First-principles data

| formula | space group | case | functional | average volume per atom [Å³/atom] |
|---|---|---|---|---|
| MgAuAl | I4mm | no spin | r2SCAN | 17 |